DFT-PBEsol run on rhombohedral Ga3InSb4 in R3m finished: unit cell volume (hexagonal axes) = 721.2 Å³, number of formula units Z = 3
DFT-r2SCAN run on KSr2Ti2TaN6 in P4/nmm finished: unit cell volume (24 atoms) = 366.7 Å³, volume per atom = 15.28 Å³
TPSS run on monoclinic GeOs2Si in P2_1 finished: unit cell volume = 111.9 Å³, number of formula units Z = 2
DFT-PBEsol run on cubic Ba2O6TaTl in Fm-3m finished: unit cell volume (Z = 4) = 591.9 Å³
DFT-r2SCAN run on tetragonal NiSiTa4 in P4/mcc finished: unit cell volume (12 atoms) = 189.1 Å³
DFT-r2SCAN run on rhombohedral AlAsIn3Sb3 in R3m finished: unit cell volume (hexagonal axes) = 765.1 Å³, number of formula units Z = 3, volume per atom = 31.88 Å³
DFT-HSE06 run on tetragonal Ba2CaIn2O6 in I4/mmm finished: unit cell volume (22 atoms) = 350.5 Å³
MACE-MPA-0 (machine-learned potential) run on tetragonal LaLuMgO4 in I4mm finished: unit cell volume = 178.2 Å³, number of formula units Z = 2
DFT-PBEsol run on orthorhombic BaO4Sr in Cmmm finished: unit cell volume = 179.1 Å³, number of formula units Z = 2, volume per atom = 14.92 Å³
r2SCAN+U run on orthorhombic Cu2F6Fe in Cmcm finished: unit cell volume (Z = 4) = 538.2 Å³
DFT-r2SCAN run on monoclinic Br2MgO6 in P2_1 finished: unit cell volume = 261.7 Å³, number of formula units Z = 2, volume per atom = 14.54 Å³
r2SCAN+D4 run on WC-type MoP finished: unit cell volume = 28.58 Å³, number of formula units Z = 1, volume per atom = 14.29 Å³
PBEsol+D3(BJ) run on tetragonal AlInTe2 in P4/mmm finished: unit cell volume = 103.0 Å³, number of formula units Z = 1, volume per atom = 25.75 Å³
DFT-r2SCAN run on monoclinic La2O5Zr in P2_1/m finished: unit cell volume (16 atoms) = 251.4 Å³
DFT (LDA) run on rhombohedral AlInO6Zn3 in R3m finished: unit cell volume (hexagonal axes) = 369.6 Å³, number of formula units Z = 3
DFT-r2SCAN run on cubic CoHfP in F-43m finished: unit cell volume = 179.2 Å³, number of atoms in the cell = 12, volume per atom = 14.93 Å³
r2SCAN+rVV10 run on monoclinic AgBr4Ce in P2/m finished: unit cell volume (6 atoms) = 188.7 Å³
DFT-PBEsol run on cubic Li2PbSi in F-43m finished: unit cell volume (Z = 4) = 319.2 Å³
DFT-PBEsol run on monoclinic ordered Sn0.5Si0.5O2 in P2 finished: unit cell volume (18 atoms) = 251.7 Å³
rev-vdW-DF2 run on rhombohedral P2PbSi in R3m finished: unit cell volume (hexagonal axes, Z = 3) = 316.1 Å³
PET-OMAD-S (machine-learned potential) run on TiSi2 in Immm finished: unit cell volume = 82.78 Å³, number of formula units Z = 2, volume per atom = 13.80 Å³
DFT-r2SCAN run on rhombohedral Al2CNOY in R-3m finished: unit cell volume (hexagonal axes, Z = 6) = 440.0 Å³
DFT-HSE06 run on orthorhombic FrPdSe2 in Cmcm finished: unit cell volume = 679.4 Å³, number of formula units Z = 4
DFT-r2SCAN run on monoclinic As2Cu2O4Te2Y in C2/m finished: unit cell volume (22 atoms) = 394.2 Å³